Calculated properties

Q: What does hybrid DFT (HSE06) give for ordered Zn0.5Cd0.5SnPAs (C2) (+3% uniaxial deformation along [001])?
A: The computed band gap is 0.79 eV.

Q: What does rMGGAC give for MoFeGaC (P-3m1)?
A: The computed band gap is 0.00 eV.

Q: What does DD-r²SCANH with spin-orbit coupling give for Tl3ScSe3 (P2_1/m)?
A: The computed band gap is 0.98 eV.

Q: What does hybrid DFT (HSE06) give for C15H13Br2MnN3 (P-1)?
A: The computed band gap is 3.06 eV.

Task: estimate the hybrid DFT (HSE06) result for the random-alloy phase of AgIn0.5Rh0.5O2 (R-3m).
Answer: computed band gap 2.04 eV

Task: estimate the hybrid DFT (HSE06) result for Y3SbO6 (I2_13).
Answer: computed band gap 3.53 eV

Q: What does TASK give for ZrGeSiN4 (Imma) (biaxially strained by +1% in the (001) plane)?
A: The computed band gap is 1.26 eV.

Task: estimate the hybrid DFT (HSE06) result for C7H7BrN2O (P2_1).
Answer: computed band gap 4.59 eV